Crystal  Space group  Case  Theory  Median mean free path Λ of thermal energy carriers [nm]  Thermal-conductivity-weighted median phonon group velocity [km/s]  Median relaxation time τ of the heat carriers [ps]
ordered SrSe0.25S0.75  P4/mmm  evaluated at temperature T = 300 K  r²SCAN+rVV10  40  2.4  16
In3AsS3  Cm  evaluated at temperature T = 300 K  r²SCAN+rVV10  29  1.7  18
WAl2Sr3O9  P-3m1  evaluated at temperature T = 600 K  DFT (r2SCAN)  8.4  3.6  2.8
VSe3  P2_1/m  evaluated at temperature T = 300 K  r²SCAN+rVV10  36  1.9  14
RhCuCa3O6  C2/c  evaluated at temperature T = 600 K  DFT (r2SCAN)  8.9  3.3  2.5
trinickel boride (Ni3B)  Pnma  evaluated at temperature T = 600 K  DFT (r2SCAN)  9.5  3.0  2.9
kotoite (trimagnesium diborate)  -  evaluated at temperature T = 600 K  DFT (r2SCAN)  11  4.8  2.0
yttrium thiophosphate (YPS4)  P-1  evaluated at temperature T = 300 K  r²SCAN+rVV10  30  2.1  13